Simulation summary

Formula	Symmetry	Theory	Remark	Result
TaTl3S4	R3c	DFT (PBE)	-	total spin moment per formula unit 0.00 μB
CoSr2O4	I4/mmm	r2SCAN meta-GGA	-	magnetic moment 2.02 μB per formula unit
Al2MnLa3O9	P4/mmm	DFT (PBE)	another spin order may be lower	magnetic moment per formula unit 3.78 μB
antiperovskite Ti3InC	Pm-3m	DFT (PBEsol)	-	net magnetic moment 0.00 μB/formula unit